Computed values

SevenNet-0 (machine-learned potential) run on ordered Si0.5Sn0.5 (space group #44) finished: volume of the conventional unit cell = 549.7 Å³, number of atoms in the cell = 20
r²SCAN run on Au1 Ir2 Mg4 (space group #139) finished: volume of the conventional unit cell = 244.3 Å³, number of formula units Z = 2, volume per atom = 17.45 Å³
PET-OMat-S (machine-learned potential) run on beta-LiPb (space group Pm-3m) finished: volume of the conventional unit cell = 45.37 Å³, number of formula units Z = 1
r²SCAN run on As1 Ga6 P2 Sb3 (space group #157) finished: volume of the conventional unit cell = 298.1 Å³, number of atoms in the cell = 12, volume per atom = 24.84 Å³
LDA run on Sn3Nb3C4Ge2 (space group P3m1) finished: volume of the conventional unit cell = 212.2 Å³, number of formula units Z = 1
r²SCAN run on Fe1 Ni14 W1 (space group #123) finished: volume of the conventional unit cell (16 atoms) = 174.4 Å³, volume per atom = 10.90 Å³
r²SCAN+rVV10 run on Cs3PtP2 (space group C2/c) finished: volume of the conventional unit cell (24 atoms) = 812.4 Å³
r²SCAN+rVV10 run on C28H46Mn (space group P-1) finished: volume of the conventional unit cell = 588.8 Å³, number of formula units Z = 1
r²SCAN run on ordered Zr2.5Ti1.5MoCu (space group #99) finished: volume of the conventional unit cell (12 atoms) = 220.0 Å³
LDA run on As2 S2 Sc2 Zr1 (space group #47) finished: volume of the conventional unit cell = 141.5 Å³, number of formula units Z = 1
MACE-MPA-0 (machine-learned potential) run on Al2 Ga1 In1 O6 (space group #8) finished: volume of the conventional unit cell = 225.6 Å³, number of formula units Z = 2, volume per atom = 11.28 Å³
PBE run on Be1 Co1 Ti2 (space group #225) finished: volume of the conventional unit cell = 209.9 Å³, number of atoms in the cell = 16
PBE run on O3 Sr1 Te1 (space group #198) finished: volume of the conventional unit cell = 369.4 Å³, number of atoms in the cell = 20
PBEsol run on Ag1 Cu2 In1 (space group #216) finished: volume of the conventional unit cell (16 atoms) = 242.5 Å³
r²SCAN run on As2 Fe2 Mg1 Mn1 (space group #99) finished: volume of the conventional unit cell (6 atoms) = 92.10 Å³
PBE run on cubic perovskite SrHfO3 finished: volume of the conventional unit cell (5 atoms) = 70.88 Å³